Simulation summary

compound; space group; method; result
FeB-type hafnium monosilicide; -; PBE; "cell volume V 137.3 Å³; number of atoms in the cell 8"
Mg2SnZnO4; P4/mmm; PBE; "cell volume V 95.73 Å³; number of formula units Z 1; volume per atom 11.97 Å³"
Al6Cu5; Immm; r2SCAN; cell volume V (Z = 2) 299.8 Å³
Hg2Pb3S6Zn; P3m1; HSE06; cell volume V (Z = 1) 350.0 Å³
AlPoSi; R-3m; r2SCAN+rVV10; "cell volume V (hexagonal axes) 513.2 Å³; number of atoms in the cell 18"
AgI12NaSc6; R-3; r2SCAN+rVV10; "cell volume V (hexagonal axes) 1994 Å³; number of formula units Z 3; volume per atom 33.24 Å³"
AcLuO6W; P-6c2; r2SCAN; "cell volume V 274.0 Å³; number of atoms in the cell 18"
LaPS; Pnma; r2SCAN; cell volume V (24 atoms) 560.6 Å³
CoFe2Ni; P2/m; PET-OMat-S (machine-learned potential); "cell volume V 45.36 Å³; number of formula units Z 1; volume per atom 11.34 Å³"
S2SeSn5Te2; R-3m; r2SCAN; "cell volume V (hexagonal axes) 839.4 Å³; number of formula units Z 3; volume per atom 27.98 Å³"
wurtzite gallium(III) arsenide; P63mc; MACE-MPA-0 (machine-learned potential); "cell volume V 94.81 Å³; number of atoms in the cell 4"
SnSi2; I4/mmm; PET-OMat-S (machine-learned potential); "cell volume V 118.7 Å³; number of atoms in the cell 6; volume per atom 19.78 Å³"
InZrTaN4; Pnma; r2SCAN; "cell volume V (Z = 4) 375.2 Å³; volume per atom 13.40 Å³"
CoGeO3; R-3; r2SCAN+U; "cell volume V (hexagonal axes) 296.7 Å³; number of atoms in the cell 30; volume per atom 9.890 Å³"
Ge2PdRuSi2; R-3m; SevenNet-l3i5 (machine-learned potential); "cell volume V (hexagonal axes) 298.5 Å³; number of formula units Z 3"
Ba2GaSe4; P21/c; vdW-DF2; cell volume V (Z = 8) 1896 Å³